Simulation summary

| Compound | Symmetry | Functional | Exfoliation energy normalised by in-plane area [meV/Å²] |
|---|---|---|---|
| alpha-ZrNI | Pmmn | r²SCAN+D3 | 15.7 |
| Cl1 I1 Nb1 S2 | Cm | r²SCAN+rVV10 | 12.7 |
| Pt1 S1 Se1 | P3m1 | r²SCAN+D4 | 21.3 |
| O5 Te1 W1 | C2 | r²SCAN+D4 | 24.5 |
| B1 Cl2 Ti2 | R3̄m | rev-vdW-DF2 | 17.4 |
| P1 Te2 Zr2 | R3̄m | r²SCAN+rVV10 | 23.0 |
| H2 I2 Zr1 | C2/m | optB86b-vdW | 16.7 |
| LiOH·H₂O | Cmc2₁ | optB86b-vdW | 24.5 |
| hafnium sulfide HfS₂ | P6₃/mmc | r²SCAN+D4 | 12.8 |